monoclinic GaMg6AgS8 [No. 8]
functional: HSE06
volume of the conventional unit cell (32 atoms): 722.6 Å³